Compound, Symmetry, Theory, Remark, Magnetic moment per formula unit [μB]
Cs3Li2CuTe3, P-1, r2SCAN+rVV10, -, 0.00
Y2MgPdO5, P21/m, r²SCAN, -, 0.00
LiSr2AlSn2, Ibam, PBEsol, -, 0.00
lanarkite-type lead oxymolybdate, -, PBEsol, -, 0.00
Ba2TiSnO6, P4/mmm, PBE, -, 0.00
SnH4 (tin(IV) hydride), I-42m, rev-vdW-DF2, -, 0.00
VCrFe, P4/nmm, WC, other calculations of this phase find no net moment, 1.36
La5Sn2C2, Pbam, r²SCAN, -, 0.00
L12 Zr3Al, -, r²SCAN, -, 0.00
Zn2WPN5, Cc, r²SCAN, -, 0.00
LiSH (lithium bisulfide), Cc, r2SCAN+rVV10, -, 0.00
FeCoGeSi, P21, rSCAN, -, 1.13
PtCdGa, P4/nmm, r²SCAN, -, 0.00
ScHf2Co3, P-3m1, r²SCAN, -, 2.13
MnTiGeO5, Pnnm, r2SCAN+U, -, 0.00
Fe2NiPd, Cmmm, PBEsol+SOC, another spin order may be lower, 6.39
InAlS3, Cmc21, r2SCAN+rVV10, -, 0.00
LaYIrO6, P-31c, r²SCAN, -, 0.00
Zn3GeO5, R-3m, r²SCAN, -, 0.00
CuCr2Te4, Fd-3m, r2SCAN+rVV10, -, 5.5
Zn2B3O6, I-43m, LDA, -, 0.00
AuVTe4, C2/m, r2SCAN+rVV10, -, 0.00
LiHfPd, P4/nmm, r²SCAN, -, 0.00
Mn2MoSi, Fm-3m, r²SCAN, -, 0.00
Sr2Y2Se5, Pbam, r²SCAN, -, 0.00
Rh2Ga, Pnma, PBE, -, 0.00
antiperovskite La3InN, Pm-3m, r²SCAN, -, 0.00
ZnRh2Se4, Fd-3m, r2SCAN+rVV10, -, 0.00
2H-AuAlO2, P63/mmc, r²SCAN, -, 0.00
CuCoO2, Pca21, r2SCAN+U, -, 0.0
Ru4Co3Ir5, C2, r2SCAN+rVV10, another spin order may be lower, 4.45
Hf5Ge3, P63/mcm, r²SCAN, -, 0.00